{"formula": "NbW2Ir3", "sg": "P4/mmm", "xc": "DFT-r2SCAN", "unscreened free-electron (Drude) plasma energy [eV]": 7.19, "smallest eigenvalue of the unscreened plasma frequency tensor [eV]": 5.73, "solar absorptance of an opaque sample [%]": 38, "fraction of daylight transmitted by a 10-nm-thick film [%]": 13, "hyperbolic bandwidth [eV]": 0.00, "avg. Im ε_inter for λ from 800 to 2500 nm": 19}
{"formula": "Mo2N6W", "sg": "No. 155", "xc": "DFT-r2SCAN", "magnetic moment per atom [μB per atom]": 0.00}
{"formula": "IrPdAs", "sg": "P4/nmm", "xc": "DFT-r2SCAN", "DOS at the Fermi level (SOC included) [per eV per atom]": 0.14}
{"formula": "YAgF4", "sg": "P4/mmm", "xc": "DFT-r2SCAN", "vibrational frequency with the highest IR intensity [1/cm]": 211, "highest infrared intensity among the vibrational modes [km/mol]": 843, "sum of infrared (IR) band intensities [km/mol]": 1568, "largest ω_LO among the polar modes [1/cm]": 442}
{"formula": "HfLaN3Nb", "sg": "No. 11", "xc": "DFT-r2SCAN", "elastic stiffness constant C46 [GPa]": -9.9}
{"formula": "Rh3Ti4Zn", "sg": "No. 123", "xc": "DFT-r2SCAN", "ρ × λ (worst axis) [×10⁻¹⁶ Ω m²]": 16.5}
{"formula": "P4_12_12 TeO2 (110)/C2/c Ta2O5 (111)", "xc": "r2SCAN+rVV10", "interface separation energy [J/m^2]": 1.19, "minimum distance across the interface d_min [angstrom]": 1.93, "interface dipole [eV]": -1.34}
{"formula": "ScZrCoZn", "sg": "P4mm", "xc": "HISS", "calculated band-gap energy [eV]": 0.00}
{"formula": "AsKS3", "sg": "No. 4", "case": "S_{As}^{0}, calculated in a cell of 30 atoms", "xc": "BLYP+D3(BJ)", "calculated widest gap in the density of states around E_F [eV]": 0.761, "calculated energy gap between occupied and unoccupied states [eV]": 0.358}
{"formula": "HfMn2Se6", "sg": "No. 12", "xc": "r2SCAN+rVV10", "elastic stiffness constant C44 [GPa]": 40.0, "elastic stiffness constant C55 [GPa]": 25.6, "elastic stiffness constant C66 [GPa]": 15.3, "elastic stiffness constant C15 [GPa]": 8.4, "elastic stiffness constant C25 [GPa]": -0.1, "elastic stiffness constant C35 [GPa]": 25.4}
{"formula": "Ba4CdO12Ru3", "sg": "No. 12", "xc": "DFT-r2SCAN", "Weiss temperature θ_W [K]": -162}
{"formula": "BaHfSSe2", "sg": "No. 123", "xc": "r2SCAN+rVV10", "electron DOS mass m_de [m_0]": 0.44, "effective density of states for electrons at T = 300 K [cm⁻³]": 7.3e+18, "energy difference between the first and second conduction bands [eV]": 0.02, "effective mass of holes [m_0]": 0.83, "hole DOS effective mass [m_0]": 2.0, "effective density of states for holes at T = 300 K [cm⁻³]": 6.9e+19}
{"formula": "(0001) CaGaGe surface", "sg": "No. 194", "case": "outermost layer Ca, subsurface Ga and, on the other side, outermost layer Ga, subsurface Ge", "xc": "DFT-r2SCAN", "average surface energy [J/m^2]": 0.90, "directionally averaged mean tensile surface stress f [N/m]": 0.7}
{"formula": "La10Sn3Te3", "sg": "No. 189", "xc": "DFT-r2SCAN", "shear modulus of elasticity [GPa]": 28.0, "tensile modulus [GPa]": 71.2, "Poisson's ratio σ": 0.27, "mass per unit volume [g/cc]": 6.61, "bulk modulus B [GPa]": 51.9, "elastic anisotropy (universal index)": 0.07}
{"formula": "Pd (111) coating on MgF2 (100) (rutile type)", "xc": "r2SCAN+rVV10", "remark": "this method failed a lab check: a work of adhesion's change between two substrates", "work of interfacial separation per unit area [J/m^2]": 0.44, "adhesion energy W_ad (capped at twice the metal's surface energy) [J/m^2]": 0.44, "contact angle [deg]": 140}
{"formula": "BaBi", "sg": "No. 189", "xc": "PET-OMat-S (machine-learned potential)", "K_0 [GPa]": 22}
{"formula": "Ag6BiO8(CO3)", "sg": "Cc", "xc": "DFT-r2SCAN", "enthalpy of formation [eV per atom]": -0.50}
{"formula": "NbIrSe4", "sg": "Cm", "xc": "r2SCAN+rVV10", "Nb–Se nearest-neighbor distance [angstrom]": 2.45, "Ir–Se nearest-neighbor distance [angstrom]": 2.50}
{"formula": "AlP3Sr3", "sg": "No. 64", "case": "S_{P}, Wyckoff site 16g, x = 0.16, y = 0.2, z = 0.62, growth conditions minimizing the defect's E_form", "xc": "r2SCAN+rVV10 with HSE06 band edges", "remark": "further charges may be stable", "formation energy at the VBM for charge state +1 [eV]": -0.54, "formation energy at the VBM for charge state 0 [eV]": 1.22}
{"formula": "Cu6PdZn2", "sg": "No. 71", "xc": "DFT-r2SCAN", "atomic volume [Å³/atom]": 12.3}
{"formula": "GdK2O8RbTa2", "sg": "No. 164", "xc": "DFT-r2SCAN", "saturation magnetization [T]": 0.32}
{"formula": "cubic boron phosphide", "xc": "the study of doping limits (r2SCAN, against HSE06's band edges)", "p-type Fermi level limit above E_v [eV]": -0.94, "n-type pinning energy below the CBM [eV]": -1.01}
{"formula": "(001) CuRb2Se4Ta surface", "sg": "No. 70", "xc": "the study of adsorption in HSE06 (starting from r2SCAN+rVV10's structures)", "H adsorption energy (HSE06) [eV]": 1.50}
{"formula": "Al4CuPt5", "sg": "No. 123", "xc": "DFT-r2SCAN", "DOS within ~0.2 eV of E_F [states/eV per atom]": 0.259}